[N12] PbSrPBr (space group R3m): unit cell volume (hexagonal axes, Z = 3) = 371.5 Å³, volume per atom = 30.96 Å³
[r2SCAN meta-GGA] La3AuSnS7 (space group P63): unit cell volume = 576.5 Å³, number of atoms in the cell = 24
[PET-OMat-S (machine-learned potential)] In5Al3As2Sb6 (space group Pm): unit cell volume = 514.6 Å³, number of formula units Z = 1, volume per atom = 32.16 Å³
[WC] Y3Rh2Ag (space group P4/mmm): unit cell volume = 123.9 Å³, number of atoms in the cell = 6
[r2SCAN meta-GGA] YNi4Ga2 (space group P42/mnm): unit cell volume = 195.4 Å³, number of formula units Z = 2
[rev-vdW-DF2] Nb6AlAu (space group Pm-3): unit cell volume = 141.4 Å³, number of atoms in the cell = 8
[r2SCANh] KHf2N3 (space group I4/mmm): unit cell volume (Z = 2) = 183.0 Å³
[DFT-LDA] ordered In0.25Ga0.75P0.25As0.75 (space group Pmm2): unit cell volume = 181.7 Å³, number of atoms in the cell = 8, volume per atom = 22.72 Å³
[r2SCAN meta-GGA] TiFe3N (space group P4/mmm): unit cell volume = 56.30 Å³, number of formula units Z = 1
[r2SCAN meta-GGA] TiZnGa (space group P63/mmc): unit cell volume = 90.34 Å³, number of formula units Z = 2
[GFN1-xTB (tight binding)] dicobalt silicide (space group P63/mmc): unit cell volume = 65.54 Å³, number of formula units Z = 2
[r2SCAN meta-GGA] BaGeN2 (space group Cmce): unit cell volume = 530.6 Å³, number of atoms in the cell = 32